Computed values

| crystal | space group | case | theory | remark | metastable charge-state transition level (6+/5+) referenced to the VBM [eV] | metastable charge-state transition level (5+/4+) referenced to the VBM [eV] |
|---|---|---|---|---|---|---|
| beta-Ga2O3 | C2/m | C on O's site next to Ge on Ga's site | r2SCAN | C_O–Ge_Ga(+5) may not be converged; the host may rearrange around C_O–Ge_Ga(+5) | -0.36 | 1.00 |